First-principles data

Task: estimate the HSE06+D3(BJ) result for C4H5NO4Se [P-1].
Answer: unit-cell volume (Z = 2) 320.7 Å³

Q: What does r²SCAN give for AlAg2Y3 [P4/mmm]?
A: The unit-cell volume (Z = 1) is 142.5 Å³.